{"compound": "UOBr2", "space_group": "Cm, No. 8", "method": "r2SCAN+rVV10", "total magnetic moment [μB per formula unit]": 2.0}